Computed values

CuO₄Sn₃ in Amm2, no. 38 was studied in rVV10, where its cell volume V equals 292.0 Å³ and its number of atoms in the cell equals 16.
Within PET-OMAD-S (machine-learned potential), Ga2BP3 in P3m1 is found to have a volume of the unit cell (Z = 1) of 102.5 Å³ and a volume per atom of 17.08 Å³.
AlSc₂ in P6₃/mmc, no. 194 was studied in DFT (r2SCAN), where its conventional cell volume equals 127.8 Å³ and its number of formula units Z equals 2.
Within DFT (r2SCAN), Li₃Mn₂NpSe₆ in C2/m, no. 12 is found to have a volume of the conventional unit cell (24 atoms) of 499.4 Å³ and a volume per atom of 20.81 Å³.
Within DFT (r2SCAN), LiRhTe4 in P21/c is found to have a cell volume of 298.7 Å³, a number of formula units Z of 2 and a volume per atom of 24.89 Å³.
Within DFT (PBEsol), CaTe2O5 in C2/c is found to have a cell volume V of 521.0 Å³ and a number of formula units Z of 4.
HgMgS₂ in P3m1, no. 156 was studied in DFT (r2SCAN), where its cell volume equals 97.36 Å³ and its number of formula units Z equals 1.
Within MEAM (force field), Ni2MnFe in C2 is found to have a volume of the unit cell (24 atoms) of 278.0 Å³.
CsCl-type AlRu was studied in DFT (LDA), where its unit cell volume (Z = 1) equals 25.79 Å³.
Within PET-OMat-S (machine-learned potential), AsPTa₂ in Imm2, no. 44 is found to have a unit cell volume of 133.9 Å³, a number of formula units Z of 2 and a volume per atom of 16.74 Å³.
Within PET-OMAD-S (machine-learned potential), NbTaW₂ in Pmmm, no. 47 is found to have a unit cell volume of 66.07 Å³ and a number of formula units Z of 1.
Within PET-MAD-S 1.6 (machine-learned potential), Cs2NaYCl6 in Fm-3m is found to have a unit cell volume (40 atoms) of 1240 Å³.
Within DFT (PBE), Mn6Ni16Si7 in Fm-3m is found to have a unit-cell volume (Z = 4) of 1356 Å³.
Within MACE-MPA-0 (machine-learned potential), Zr3ZnN in Pm-3m is found to have a cell volume V of 87.17 Å³, a number of atoms in the cell of 5 and a volume per atom of 17.43 Å³.
Within PET-MAD-S 1.6 (machine-learned potential), δ2-MoN is found to have a volume of the unit cell (Z = 2) of 40.00 Å³.
hematophanite-type BrFe₃O₈Pb₄ was studied in r2SCAN+U, where its unit cell volume equals 242.2 Å³ and its number of atoms in the cell equals 16.